Calculated properties

formula & space group & system & functional & remark & result \\
\hline
NbVC2 & R-3m & - & r²SCAN & - & crystallographic density Dx 6.89 g/cm^3; formation energy with respect to competing phases 86 meV/atom; E_coh 7.11 eV per atom; density of states at the Fermi level 0.40 per eV per atom \\
FePd3Zn2 & P4/mmm, tetragonal & - & r²SCAN & - & crystallographic density Dx 10.1 g/cm^3 \\
Cr3MnAl2 & P4mm, tetragonal & - & r²SCAN & - & crystallographic density Dx 5.37 g/cm^3; E_coh 3.63 eV per atom; density of states at the Fermi level 0.436 per eV per atom \\
Ga0.79Si0.21O1.605 glass & - & - & r2SCAN+rVV10 & a learned potential made the glass & dens. 4.416 g/cm^3; elastic modulus (E) 94.858 GPa; ⟨CN_cation⟩ 4.474; avg. bond length 1.843 Å; ΔEf -2.203 eV per atom \\
Ca2MgPt2 & Immm & - & r²SCAN & - & crystallographic density Dx 7.50 g/cm^3; formation energy with respect to competing phases -11 meV/atom; E_coh 4.39 eV per atom; density of states at the Fermi level 0.41 per eV per atom \\
Al3MoO6 & Pna21, orthorhombic & - & r2SCAN+U & - & crystallographic density Dx 4.47 g/cm^3; formation energy with respect to competing phases 53 meV/atom \\
KBiO3 (potassium bismuthate) & Fd-3m, cubic & - & r²SCAN & - & crystallographic density Dx 5.93 g/cm^3; formation energy with respect to competing phases 19 meV/atom; E_coh 3.60 eV per atom \\
amorphous Si42Y41Ti9Sc8 oxynitride with 23% N & - & - & a learned potential & - & dens. 3.969 g/cm^3; atomic density 76.307 atoms/nm³; ⟨CN_cation⟩ 5.332 \\
Na2Sn2S3 & P-1, triclinic & spin-restricted & r2SCAN+rVV10 & - & crystallographic density Dx 3.52 g/cm^3; E_coh 3.48 eV per atom \\
MnSn2SbS5 & Cmc21, orthorhombic & - & r2SCAN+rVV10 & - & crystallographic density Dx 4.48 g/cm^3 \\
amorphous Zn53Ga39Sn8 oxide & - & - & r2SCAN+rVV10 & a learned potential made the glass & mass density ρm 5.57 g/cm^3 \\
Zn0.39In0.31Zr0.3O1.455 glass & - & - & r2SCAN+rVV10 & a learned potential made the glass & mass density ρm 5.91 g/cm^3 \\